First-principles data

compound; space group; theory; remark; magnetic moment [μB per formula unit]
B₂FLaO₄; Pbca; r²SCAN; -; 0.00
TmPdGa2; Cmcm; r²SCAN; 4f moments left out; 0.00
CuGe₃Pr; Cmmm; r²SCAN; 4f moments left out; 0.00
Yb2Te4SO14; P-1; r²SCAN; -; 0.00
BiNbO₆Ra₂; Cm; HSE06; -; 0.00
AlF₃; C2/m; r²SCAN; -; 0.00
Ga₂Mn₇O₆; C2/m; PBEsol; another spin order may be lower; 22.23
Cl₆Cs₂Pb; Fm3̄m; r2SCAN+rVV10; -; 0.00
BaBi₂O₆; P3̄1m; r²SCAN; -; 0.00
MgZrO3; R3c; r²SCAN; -; 0.00
CuIr₂O₆; Cmmm; r²SCAN; the magnetic order is undecided; 0.00
Ba₂LaO₆Pa; Fm3̄m; r²SCAN; -; 0.00
GdLu₃O₆; Ia3̄; r²SCAN; the magnetic order is undecided; 7.0
CoFe₄Pt₅; P4/mmm; AM05; another spin order may be lower; 15.14
O₈Sr₂Ti₂Zr; P1; r²SCAN; -; 0.00
BaLuBiS4; Pnma; PBEsol; -; 0.00
Dy2(CN2)3; C2/m; r2SCAN+rVV10; 4f moments left out; 0.00
F₆NaRbZr; C2/m; r2SCAN0; -; 0.00
Sr3SnS4; Cmmm; r2SCAN+rVV10; -; 0.00
B₄₈Mn₃Si₈Zr; Pm; r²SCAN; the magnetic order is undecided; 3.03
CaFeInO₄; Cmcm; r2SCAN+U; -; 0.00
Fe₅Zn; Cmmm; r²SCAN; -; 13.07
AsCr₃F₁₂; Im3̄m; PBE+U; another spin order may be lower; 2.99
B₃SiV; P2₁/c; PBE; -; 0.00